According to r²SCAN+rVV10, monolayer SnSe on Hf(0001) (remark: the sheet didn't stay whole) has a work per unit area to rigidly separate the interface of 4.299 J m-2, a work function Φ of the contact of 4.547 eV and a vacuum-level shift ΔE<sub>vac</sub> upon sheet adsorption of 0.023 eV. According to r2SCAN, the YCuO<sub>3</sub>(110) surface (Pnma) (outermost layer a half layer of O, subsurface a half layer of O and Y) has a position of filled surface states above the valence band edge of 0.29 eV and an azimuthally averaged tensile surface stress of 0.1 N/m. At the r2SCAN level, Hf<sub>3</sub>TaC<sub>4</sub> (R-3m) shows a C<sub>abs</sub>/V of a small sphere in water (400–700 nm) of 13 μm²/μm³ and a C<sub>abs</sub>/V of a small sphere in water (700–1350 nm) of 11 μm²/μm³. According to r²SCAN+rVV10, amorphous Al58Si30Hf12 oxide (remark: a learned potential made the glass) has a dens. of 3.728 g/cm3, a tensile modulus of 123.131 GPa, an average cation coordination number of 4.571, a bond length (mean) of 1.812 Å and an energy of formation of -3.177 eV/atom. At the r2SCAN level, a Pd-on-Ru substitution in tetragonal perovskite SRO (I4/mcm) (1 in every 8 substituted) (remark: doubtful) shows a substitution energy of 2.0 eV. At the Boltzmann equation in r²SCAN level, Ag<sub>2</sub>PdO<sub>3</sub> (R3c) (temperature: 300) shows a lattice thermal conductivity (κ<sub>xx</sub> + κ<sub>yy</sub> + κ<sub>zz</sub>)/3 at room temperature (r2SCAN, BTE) of 2.68 W/m-K, a minimum over directions of the lattice thermal conductivity κ<sub>l</sub> at room temperature from r2SCAN Boltzmann transport of 2.62 W/m-K, a r2SCAN Boltzmann-transport lattice thermal conductivity anisotropy (highest/lowest direction) at room temperature of 1.07, a r2SCAN Boltzmann-equation mean phonon linewidth relative to frequency at room temperature of 1.97 % and a relative coherence contribution to the lattice thermal conductivity at room temperature (BTE, r2SCAN) of 10.34 %. At the r²SCAN+SOC level, Mo<sub>5</sub>Cr (Cmmm) shows a magnetocrystalline anisotropy energy per unit volume of 0.057 MJ/m³ and a magneto-crystalline anisotropy energy E<sub>MCA</sub> of 0.032 meV per magnetic atom. At the HSE06 level, Zn<sub>3</sub>BeSi<sub>4</sub>N<sub>8</sub> (P2<sub>1</sub>) shows a theoretical band-gap energy of 5.3 eV. At the r2SCAN level, Hf<sub>2</sub>WZn (P4/mmm) shows a worst-axis resistivity scaling figure of merit ρ<sub>0</sub> × λ of 17.5 ×10⁻¹⁶ Ω m². At the vdW-DF-cx level, Au<sub>2</sub>Cu<sub>2</sub>Sn (I4mm) (remark: doubtful: it relaxed to a cell whose proportions differ from the given one's by over 8%) shows an atomic volume of 16 A^3/atom. At the HSE06 level, LuTeBr (Pmmn) shows a theoretical band-gap energy of 1.9 eV. At the r2SCAN level, HfTi<sub>2</sub>Ni<sub>4</sub>Sb<sub>4</sub> (I-42m) (remark: signs depend on the cell's orientation) shows a piezoelectric coefficient d<sub>14</sub> of -3.9 pC/N and a piezoelectric coefficient d<sub>36</sub> of -3.1 pC/N. According to r2SCAN, cuprite (cuprous oxide) has a B/G ratio of 17.2, a speed of sound (longitudinal) of 4.70 km/s, a transverse elastic wave velocity v<sub>t</sub> of 1.09 km/s, a Debye velocity of 1.25 km/s, a Debye temperature of 159 K and a κ<sub>min</sub> of 0.70 W/m-K. In experiments on Cu2O (Pn-3m), the longitudinal speed of sound is 4.5 km/s (single crystal) and the Debye temperature is 188 K. According to r2SCAN, Sr<sub>6</sub>Ni<sub>2</sub>MnMo<sub>3</sub>O<sub>18</sub> (P-1) has a bulk modulus B of 146 GPa. According to r2SCAN, K<sub>2</sub>NpTiO<sub>6</sub> (Fm-3m) has a conduction-band effective mass of 1.90 m_0. At the r²SCAN+U+rVV10 level, Rb<sub>2</sub>Mn<sub>2</sub>InCl<sub>7</sub> (I4/mmm) shows a ΔE<sub>hull</sub> of 23 meV/atom and a crystallographic density D<sub>x</sub> of 3.29 g/cm3.